DFT results

MACE-MPA-0 (machine-learned potential) predicts that monoclinic ordered Pt₃Si₀.₅Ge₁.₅ (space group C2/m) has a formation energy of -0.49 eV atom⁻¹.

SevenNet-0 (machine-learned potential) predicts that rhombohedral NaPCO (space group R3m) (remark: doubtful: the cell is unstable against strain in DFT) has a C11 of 12.04 GPa, a C12 of 19.57 GPa, a C13 of 5.91 GPa, a C33 of 17.28 GPa and a C44 of 0.72 GPa.

DFT (PBEsol) predicts that body-centered cubic Li (under 1 GPa pressure) has a unit-cell edge length a of 3.359 angstrom, a calculated density of 0.608 g cm⁻³, an avg. NN distance rNN of 2.909 angstrom, a smallest first-neighbour distance of lithium of 2.909 angstrom, a largest Li–ligand distance in the first coordination shell of 2.909 angstrom and a volume strain εV of -6.347 %. Measurements on Li (Im-3m) at ambient pressure find a = 3.51 Å and a density of 0.534 g/cm³ (at STP).

r2SCAN meta-GGA gives Zr2AuAl6 (space group Cmmm) (no spin) a formation energy of -0.40 eV atom⁻¹.